{"compound": "monoclinic V2Al3", "space_group": "C2/m", "method": "HISS", "volume of the unit cell (10 atoms) [Å³]": 140.7, "volume per atom [Å³]": 14.07}
{"compound": "Ba4GdTc3O12", "space_group": "C2/m", "method": "r2SCAN", "conventional cell volume [Å³]": 598.0, "number of formula units Z": 2, "volume per atom [Å³]": 14.95}
{"compound": "cubic indium germanate", "method": "RPBE", "unit cell volume [Å³]": 984.4, "number of atoms in the cell": 88, "volume per atom [Å³]": 11.19}
{"compound": "Pb2HgO2(SO4)", "space_group": "P-1", "method": "r²SCAN+rVV10", "conventional cell volume (Z = 2) [Å³]": 320.2}
{"compound": "orthorhombic BeCr2S4", "space_group": "Pnma", "method": "HSE06", "unit-cell volume [Å³]": 461.2, "number of atoms in the cell": 28}
{"compound": "tetragonal HfPdCu", "space_group": "I4mm", "method": "r2SCAN", "unit cell volume [Å³]": 95.41, "number of atoms in the cell": 6}
{"compound": "HfZrAu4Cu2Zn4", "space_group": "C2/m", "method": "PBEsol", "unit cell volume (24 atoms) [Å³]": 382.8, "volume per atom [Å³]": 15.95}
{"compound": "orthorhombic YZr2In", "space_group": "Cmcm", "method": "r2SCAN", "unit cell volume [Å³]": 416.2, "number of atoms in the cell": 16, "volume per atom [Å³]": 26.01}
{"compound": "hexagonal silica (SiO2)", "space_group": "P6222", "method": "PBE", "cell volume V (Z = 3) [Å³]": 126.2}
{"compound": "tetragonal copper indium telluride (CuInTe2)", "space_group": "I-42d", "method": "PBE+D3", "unit cell volume [Å³]": 488.2, "number of formula units Z": 4}
{"compound": "trigonal In4TeSeS2", "space_group": "P3m1", "method": "optB86b-vdW", "unit cell volume (8 atoms) [Å³]": 235.9, "volume per atom [Å³]": 29.48}
{"compound": "orthorhombic Sc6PtZn5", "space_group": "Cmmm", "method": "r2SCAN", "cell volume V (24 atoms) [Å³]": 438.2, "volume per atom [Å³]": 18.26}
{"compound": "orthorhombic Y2ZnSi", "space_group": "Amm2", "method": "HSE06", "conventional cell volume [Å³]": 184.5, "number of formula units Z": 2}
{"compound": "orthorhombic PdCuPSeS", "space_group": "Cmc21", "method": "SevenNet-0 (machine-learned potential)", "remark": "doubtful: it relaxed to a cell whose proportions differ from the given one's by over 8%", "conventional cell volume [Å³]": 372.4, "number of formula units Z": 4}
{"compound": "tetragonal CoNiAg", "space_group": "I4mm", "method": "LDA", "unit cell volume (Z = 2) [Å³]": 72.64}
{"compound": "LaGaBi2O6", "space_group": "R3", "method": "PBE", "cell volume (hexagonal axes) [Å³]": 459.4, "number of atoms in the cell": 30}